We ran r2SCAN on RhHgLi2F8 (space group Cmmm) and found that its E_f is -2.18 eV/atom.
We ran PBEsol on OsTaLiSi (space group F-43m) and found that its E_f is -0.48 eV/atom.
When NiPt3Au4 (space group R-3m) is calculated with r2SCAN, the E_f is 0.05 eV/atom.
When HgAg2SiTe2Se2 (space group C2) is calculated with HSE06+D3, the E_f is -0.21 eV/atom.